| Crystal | Symmetry | Method | Result |
|---|---|---|---|
| cubic ThPtGe (thorium platinum germanide) | F$\bar{4}$3m | DFT (r2SCAN) | mass per unit volume 11.80 g/cm3; energy above the lowest-energy combination of other phases 494 meV per atom; cohesive energy E$_c$ 5.86 eV atom⁻¹; Fermi-level density of states 0.07 per eV per atom |
| tetragonal SrHfN$_2$ (strontium hafnium nitride) | P4/nmm | DFT (PBE) | magnetic moment per atom 0.0 μB/atom |
| Rb2LiInF6 | Fm-3m | PBE0 | magnetic moment per atom 0.0 μB/atom |
| orthorhombic LiBH$_4$ (lithium borohydride) | Pmn2$_1$ | DD-RSH-CAM | offset of the lowest direct gap above the band gap calculated with DD-RSH-CAM 0.40 eV |